Simulation summary

Within r2SCAN, B4BaIr2Os2Sr (space group P-4m2, tetragonal) is found to have a volume of the unit cell of 175.0 Å³ and a number of atoms in the cell of 10.